{"formula": "NbV2C2", "sg": "R-3m", "xc": "MACE-MPA-0 (machine-learned potential)", "unit cell volume (hexagonal axes) [Å³]": 167.1, "number of formula units Z": 3}
{"formula": "α-domeykite (Cu3As)", "xc": "r²SCAN", "unit cell volume (Z = 16) [Å³]": 876.8}
{"formula": "cubic ordered Mg0.75Cd0.25O", "sg": "Pm-3m", "xc": "PBE+D3", "unit cell volume [Å³]": 87.61, "number of atoms in the cell": 8}
{"formula": "rock-salt KBr", "sg": "Fm-3m", "xc": "r²SCAN", "unit cell volume (8 atoms) [Å³]": 287.8}